Calculated properties

Ni1 Pd1 Zn2 (P4/mmm, No. 123); r2SCAN meta-GGA; e-ph-limited resistivity at room temperature, minimised over current direction: 2.78 micro-ohm cm; resistivity anisotropy ρ_max/ρ_min: 2.00; Ziman resistivity ρ_e-ph at T = 77 K (r²SCAN): 0.72 micro-ohm cm; r2SCAN phonon-limited TCR at room temperature: 0.36 % per K; Drude relaxation time at room temperature (r2SCAN): 26.5 fs; intraband plasma energy at the r2SCAN level: 6.66 eV
Cd1 Pb2 Pd3 (P6/mmm, No. 191); DFT (PBEsol); e-ph-limited resistivity at room temperature, minimised over current direction: 12.75 micro-ohm cm; resistivity anisotropy ρ_max/ρ_min: 5.11; electrical resistivity of a square nanowire 8 nm wide at room temperature: 18.5 micro-ohm cm